1. C₅H₉CdClN₂S₃ (P-1): r2SCAN+rVV10 C44 5.5 GPa, C55 5.8 GPa, C66 7.8 GPa, C14 -1.0 GPa, C15 -0.5 GPa, C16 3.7 GPa
2. Ag₆HfY (Pmm2): r2SCAN meta-GGA C44 38.0 GPa, C55 25.9 GPa, C66 29.4 GPa
3. Cu2B2SeS3 (C2): r2SCAN meta-GGA C44 82.9 GPa, C55 54.8 GPa, C66 85.0 GPa, C15 -23.2 GPa, C25 1.7 GPa, C35 16.1 GPa
4. CuLa₂P₂O (C2/m): r2SCAN meta-GGA C44 35.6 GPa, C55 35.6 GPa, C66 47.5 GPa, C15 -9.2 GPa, C25 14.5 GPa, C35 -11.9 GPa
5. Fe₂ZnCuBa₂F₁₄ (C2/c): r2SCAN+U C46 -7.3 GPa
6. Mn2P3O10 (P-1): r2SCAN+U C11 52.4 GPa, C12 35.0 GPa, C13 39.3 GPa, C22 80.8 GPa, C23 47.4 GPa, C33 103 GPa
7. CdC₂H₃PO₃·H₂O (Pmn2₁): r2SCAN+rVV10 and r2SCAN C44 10.5 GPa, C55 6.8 GPa, C66 7.8 GPa
8. Cs2Y2PuS6 (C2/m): r2SCAN+rVV10 C11 78.6 GPa, C12 24.4 GPa, C13 17.5 GPa, C22 80.1 GPa, C23 17.9 GPa, C33 61.5 GPa
9. CdH10C8O12 (P-1): r2SCAN+rVV10 C45 -5.1 GPa, C46 0.3 GPa, C56 2.6 GPa
10. AgLi₂Sb (F-43m): r2SCAN meta-GGA C11 59.7 GPa, C12 45.9 GPa, C44 52.2 GPa
11. Zn₄Y₃Si₂ (C2/m): r2SCAN meta-GGA C44 70.5 GPa, C55 42.1 GPa, C66 72.4 GPa, C15 -18.4 GPa, C25 2.9 GPa, C35 -17.3 GPa
12. PtMnNi₂O₈ (P2/m): r2SCAN+U C11 208 GPa, C12 71.9 GPa, C13 123 GPa, C22 350 GPa, C23 102 GPa, C33 225 GPa
13. GaInMnF₆ (P312): r2SCAN+U and HSE06 C11 75.8 GPa, C12 50.4 GPa, C13 25.3 GPa, C33 34.8 GPa, C44 9.8 GPa, C15 3.9 GPa
14. Sc4RhPt5 (C2/m): r2SCAN meta-GGA C46 5.2 GPa
15. Hf4NiCuP2 (Pm): r2SCAN meta-GGA C11 322 GPa, C12 107 GPa, C13 98.0 GPa, C22 299 GPa, C23 123 GPa, C33 262 GPa
16. NiOTe (P4/nmm): r2SCAN meta-GGA C11 204 GPa, C12 139 GPa, C13 43.4 GPa, C33 60.6 GPa, C44 17.2 GPa, C66 85.3 GPa
17. In₂Ba₈Si (C2/m): r2SCAN meta-GGA C44 12.9 GPa, C55 7.0 GPa, C66 12.0 GPa, C15 -4.4 GPa, C25 -0.1 GPa, C35 -1.1 GPa
18. RuCr₂Se₄ (P-1): r2SCAN meta-GGA C11 106 GPa, C12 -3.9 GPa, C13 12.6 GPa, C22 105 GPa, C23 11.3 GPa, C33 104 GPa
19. CoCaF₅ (C2/c): r2SCAN+U C11 169 GPa, C12 22.8 GPa, C13 57.9 GPa, C22 148 GPa, C23 54.5 GPa, C33 123 GPa
20. La2InBi5 (Cmmm): r2SCAN+rVV10 C11 70.0 GPa, C12 49.8 GPa, C13 51.8 GPa, C22 65.5 GPa, C23 53.3 GPa, C33 66.0 GPa
21. beta-BiB₃O₆: r2SCAN meta-GGA C44 69.5 GPa, C55 62.9 GPa, C66 45.1 GPa, C15 3.5 GPa, C25 7.5 GPa, C35 -26.9 GPa
22. Ag₂Sr₃As₄ (C2/m): r2SCAN+rVV10 C44 18.3 GPa, C55 31.2 GPa, C66 19.7 GPa, C15 -1.0 GPa, C25 -19.7 GPa, C35 -9.7 GPa
23. Ti₈C₄O₃N (R-3m): r2SCAN meta-GGA C11 473 GPa, C12 143 GPa, C13 141 GPa, C33 460 GPa, C44 166 GPa, C14 -9.7 GPa
24. MoHfGe (Pnma): r2SCAN meta-GGA C11 315 GPa, C12 159 GPa, C13 101 GPa, C22 255 GPa, C23 126 GPa, C33 355 GPa
25. GdTlTe₂ (R-3m): r2SCAN+rVV10 C11 62.7 GPa, C12 17.0 GPa, C13 25.3 GPa, C33 56.6 GPa, C44 29.2 GPa, C14 12.8 GPa
26. Sr2Mg2Ag (C2/c): r2SCAN meta-GGA C46 1.8 GPa
27. NaLaS₂O₈ (P-1): r2SCAN meta-GGA C11 163 GPa, C12 41.8 GPa, C13 39.8 GPa, C22 104 GPa, C23 42.2 GPa, C33 114 GPa
28. NiCuSeS (R3m): r2SCAN meta-GGA C11 102 GPa, C12 62.9 GPa, C13 60.7 GPa, C33 117 GPa, C44 13.7 GPa, C14 -4.6 GPa
29. ZnAu₃Y₄ (Pmm2): r2SCAN meta-GGA (remark: elastically unstable) C11 96.4 GPa, C12 65.7 GPa, C13 62.0 GPa, C22 121 GPa, C23 72.2 GPa, C33 129 GPa
30. Al₂ZnSr (Cmcm): r2SCAN meta-GGA C44 21.4 GPa, C55 53.0 GPa, C66 21.5 GPa
31. Au2SCl2 (P-1): r2SCAN+rVV10 C11 72.9 GPa, C12 26.0 GPa, C13 25.1 GPa, C22 54.1 GPa, C23 18.3 GPa, C33 35.7 GPa
32. CsNbCl6 (C2/c): r2SCAN+rVV10 C11 29.3 GPa, C12 7.8 GPa, C13 8.8 GPa, C22 24.9 GPa, C23 9.6 GPa, C33 27.1 GPa